We ran DFT (r2SCAN) on Mg2Si5N8 [Cc] and found that its energy above the convex hull is 56 meV per atom, its E_coh per atom is 5.61 eV atom⁻¹ and its density is 2.97 g/cc. When BiCu3Co4O12 [Im-3] is calculated with r2SCAN+U (remark: One compound that might be among its lowest competing phases, Cu5Co19O32 (structure by analogy, space group R3m, with 56 atoms in its primitive cell), went uncalculated, so the energy above the hull may be too low), the energy above the convex hull is 35 meV per atom. We ran DFT (r2SCAN) on Tl2URu3O12 [P1] and found that its energy above the convex hull is 69 meV per atom, its E_coh per atom is 4.96 eV atom⁻¹, its density is 6.77 g/cc and its heat of formation with spin-orbit effects included is -1.483 eV atom⁻¹. When rubidium orthosilicate [P-1] is calculated with DFT (r2SCAN), the energy above the convex hull is 0.0 meV per atom, the E_coh per atom is 4.26 eV atom⁻¹ and the density is 4.00 g/cc. We ran r2SCAN+U on Li4CoSiO6 [C2] and found that its energy above the convex hull is 32 meV per atom and its density is 3.76 g/cc. We ran r2SCAN+rVV10 on silver(I) cyanate [P2_1/m] and found that its energy above the convex hull is 241 meV per atom, its E_coh per atom is 4.92 eV atom⁻¹ and its density is 4.44 g/cc. Experiment gives AgOCN (P21/m) a density of 4.09 g/cm³ (cyanate). When Cs2BaCeF8 [I-4m2] is calculated with DFT (r2SCAN), the energy above the convex hull is 29 meV per atom, the E_coh per atom is 4.93 eV atom⁻¹ and the density is 4.75 g/cc. When Na3Mg2FeO6 [C2/m] is calculated with r2SCAN+U, the energy above the convex hull is 0.0 meV per atom and the density is 3.63 g/cc. When K-phase YSiO2N [C2/c] is calculated with DFT (r2SCAN), the energy above the convex hull is 0.0 meV per atom, the E_coh per atom is 6.73 eV atom⁻¹ and the density is 4.17 g/cc. We ran r2SCAN+rVV10 on rubidium calcium tribromide [Pnma] and found that its energy above the convex hull is 6 meV per atom, its E_coh per atom is 3.71 eV atom⁻¹ and its density is 3.55 g/cc. When La2TiVN5 [Cmc2_1] is calculated with DFT (r2SCAN), the energy above the convex hull is 27 meV per atom, the E_coh per atom is 6.12 eV atom⁻¹ and the density is 6.04 g/cc. We ran r2SCAN+U on Cs2Cu3SnF12 [R-3m] and found that its energy above the convex hull is 0.0 meV per atom, its density is 4.48 g/cc and its heat of formation with spin-orbit effects included is -2.453 eV atom⁻¹. When Y2OSe2 [Pnma] is calculated with DFT (r2SCAN), the energy above the convex hull is 13 meV per atom, the E_coh per atom is 6.02 eV atom⁻¹ and the density is 5.31 g/cc. We ran r2SCAN+U on Li4CrRhO6 [P1] and found that its energy above the convex hull is 22 meV per atom and its density is 4.44 g/cc. We ran r2SCAN+rVV10 on lanthanum(III) sulfide [R-3c] and found that its energy above the convex hull is 104 meV per atom, its E_coh per atom is 5.97 eV atom⁻¹ and its density is 4.23 g/cc. In experiments on La2S3 (cubic Ce2S3 type, I-43d), the density is 5.01 g/cm³ (X-ray density from lattice constants, X-ray diffraction). In experiments on La2S3 (phase not stated), the cohesive energy is 6.04 eV per atom (heats of formation). We ran DFT (r2SCAN) on PbUO4 [C2/c] and found that its energy above the convex hull is 0.0 meV per atom, its E_coh per atom is 5.95 eV atom⁻¹, its density is 8.71 g/cc and its heat of formation with spin-orbit effects included is -2.659 eV atom⁻¹.